r2SCAN+rVV10 gives hexagonal RbMgF3 (P63/mmc) a M_tot of 0.00 μB per formula unit.
DFT-PBEsol predicts that PdRh2Hf (P4/mmm) has a net magnetic moment of 0.00 μB/formula unit.
DFT-r2SCAN predicts that Co2KS2 (I4/mmm) has a magnetic moment of 0.00 μB/formula unit.
r2SCAN+rVV10 gives Lu3YO6 (C2/m) a net moment per formula unit of 0.00 μB.
r2SCAN+rVV10 predicts that Li2InBi (Fm-3m) has a M_tot of 0.00 μB per formula unit.
DFT-r2SCAN gives Ba2InGaO5 (Imma) a total spin moment of 0.00 μB per formula unit.
DFT-r2SCAN predicts that Tl4Y5Li4 (I4/m) has a magnetic moment of 1.24 μB per formula unit.
DFT-r2SCAN gives Cr2RuGe (F-43m) a magnetic moment per formula unit of 0.05 μB.
rev-vdW-DF2 gives Tl2BrF (I4/mcm) a M_tot of 0.00 μB per formula unit.
DFT-r2SCAN gives Mg2IrPt2Zn (P3m1) a net moment per formula unit of 0.00 μB.
DFT-PBEsol gives Zr5Ge2As2 (Cmce) a total spin moment of 0.00 μB per formula unit.
r2SCAN+rVV10 gives SnCoY (Pnma) a magnetic moment per formula unit of 0.00 μB.
DFT-r2SCAN gives RhHfSc2 (P4/mmm) a total spin moment of 0.00 μB per formula unit.
r2SCAN+rVV10 predicts that UOCl (R-3m) has a magnetic moment per formula unit of 0.00 μB.
vdW-DF-cx gives iodine pentafluoride (IF5) (Cm) a net moment of 0.00 μB/formula unit.
DFT-r2SCAN gives Ti5Zn2Sn (I4/mmm) a magnetic moment per formula unit of 2.63 μB.
DFT-r2SCAN predicts that LuPbS2 (R-3m) has a total spin moment of 0.00 μB per formula unit.
r2SCAN+D3(BJ)+SOC predicts that WVS2Se2 (P-3m1) (remark: another spin order may be lower) has a net magnetic moment of 0.95 μB per formula unit.
DFT-r2SCAN predicts that V2Pd4Au (C2/m) has a M_tot of 0.00 μB per formula unit.
HISS predicts that AuPd2Cr (P4/mmm) (remark: doubtful: the run may have ended in a false, metastable or unconverged electronic or spin state; other calculations of this phase find no net moment) has a net magnetic moment of 4.31 μB per formula unit.
AM05 gives Ni7Mn (Im-3m) (remark: another spin order may be lower) a magnetic moment per formula unit of 7.18 μB.
DFT-r2SCAN gives Pb2Sb2O7 (Ima2) a M_tot of 0.00 μB per formula unit.
DFT-r2SCAN predicts that Al4CoFe4W (P4/nmm) has a net moment of 0.00 μB/formula unit.
DFT-PBE predicts that Ga2Tb (P6/mmm) (remark: 4f moments left out) has a M_tot of 0.00 μB per formula unit.